DFT results

MACE-MPA-0 (machine-learned potential) predicts that chromium gallium carbide MAX phase has a volume of the conventional unit cell (Z = 2) of 89.74 Å³ and a volume per atom of 11.22 Å³. PBEsol predicts that W₄V₂C₃N₃ [P3m1, #156] has a cell volume V (Z = 1) of 116.6 Å³. r²SCAN gives pyrite-type silicon diarsenide [Pa3̄, #205] a cell volume (12 atoms) of 222.0 Å³. PBEsol gives Mg₄Ge₂SnSiN₈ [P1, #1] a volume of the conventional unit cell of 191.7 Å³ and a number of formula units Z of 1. r²SCAN gives TaSb2 [P4/nmm] a volume of the unit cell of 137.0 Å³ and a number of formula units Z of 2. r²SCAN gives Be4Se3O [P-43m] a unit cell volume of 112.9 Å³ and a number of formula units Z of 1. PET-OMat-S (machine-learned potential) gives the Ti-V-Pd compound Ti₄VPd₃ [P4/mmm, #123] a volume of the unit cell of 124.9 Å³ and a number of formula units Z of 1. r²SCAN gives Hf2ZrSb [Cmcm] a cell volume V of 360.5 Å³ and a number of atoms in the cell of 16. PBEsol predicts that tantalum monoarsenide [I4₁md, #109] has a unit cell volume of 136.6 Å³ and a number of formula units Z of 4. MACE-MPA-0 (machine-learned potential) predicts that CsPbBr3 [I4/mcm] has a cell volume (Z = 4) of 846.8 Å³. PBE gives the zirconium tantalum vanadium silicide ZrTaVSi₆ [P2, #3] a unit cell volume of 132.9 Å³ and a number of atoms in the cell of 9. r²SCAN predicts that rubidium magnesium hydride [Pm3̄m, #221] has a volume of the conventional unit cell of 68.80 Å³ and a number of formula units Z of 1. r2SCAN+U+rVV10 gives the cesium cobalt bromide CsCoBr₃ [C2/m, #12] a unit cell volume (Z = 4) of 677.2 Å³. PET-OMAD-S (machine-learned potential) gives the cadmium mercury zinc sulfide Cd₂HgZnS₄ [P3m1, #156] a cell volume of 187.6 Å³ and a number of formula units Z of 1. PBEsol predicts that the titanium tin nitride Ti₂SnN [R3̄m, #166] has a volume of the conventional unit cell (hexagonal axes, 12 atoms) of 172.0 Å³ and a volume per atom of 14.34 Å³. r²SCAN gives the Ru-Sn compound Ru₃Sn [Pm3̄n, #223] a cell volume of 125.9 Å³ and a number of atoms in the cell of 8.